Simulation summary

Al5ZnTi4 [#83]; r²SCAN; magnetic moment 0.00 μB per formula unit
terbium oxyselenide [#164]; GGA-PBE (remark: 4f moments left out); magnetic moment 0.00 μB per formula unit
PbSn3O8 [P2]; r2SCAN+rVV10; magnetic moment 0.00 μB per formula unit
MgCuO2 [#67]; r²SCAN; magnetic moment 0.00 μB per formula unit
NaCrSSe [R3m]; revPBE; magnetic moment 3.0 μB per formula unit
C14H20CuN4O12Zn [#2]; r2SCAN+rVV10; magnetic moment 1.00 μB per formula unit
K2HF [#166]; r²SCAN; magnetic moment 0.00 μB per formula unit
Nb5Cu2Ba6O21 [#10]; r²SCAN; magnetic moment 0.00 μB per formula unit
Co3HgC [Pm-3m]; optB88-vdW (remark: another spin order may be lower); magnetic moment 1.09 μB per formula unit
Pd11Ni2Sr5 [#187]; r²SCAN (remark: the magnetic order is undecided); magnetic moment 2.11 μB per formula unit
PbMn6Ge [#187]; GGA-PBEsol (remark: another spin order may be lower); magnetic moment 9.60 μB per formula unit
VNi6Cu [P-6m2]; r²SCAN; magnetic moment 0.00 μB per formula unit
Bi2PdK2 [#63]; r²SCAN; magnetic moment 0.00 μB per formula unit
Hg3Te2Se [#5]; r2SCAN+rVV10; magnetic moment 0.00 μB per formula unit
RuTlO4 [#131]; r²SCAN; magnetic moment 0.00 μB per formula unit
SnMnS3 [#160]; r2SCAN+rVV10 (remark: another spin order may be lower); magnetic moment 3.11 μB per formula unit
Rb2SeCl6 [#225]; r²SCAN; magnetic moment 0.00 μB per formula unit
Al2BeGe2As4 [#1]; r2SCAN+rVV10; magnetic moment 0.00 μB per formula unit
Zn2Mg4Sc5 [#55]; r²SCAN; magnetic moment 0.86 μB per formula unit
K2SrMnCl6 [P21/c]; r2SCAN+U+rVV10; magnetic moment 0.00 μB per formula unit
Li3Fe3Te2O12 [P1]; r²SCAN; magnetic moment 5.0 μB per formula unit
Al3AgMg3Si2 [#189]; r²SCAN; magnetic moment 0.00 μB per formula unit
TiUBaO6 [#14]; r2SCAN+U; magnetic moment 0.00 μB per formula unit
CsRb(N3)2 [P4/mcc]; r²SCAN; magnetic moment 0.00 μB per formula unit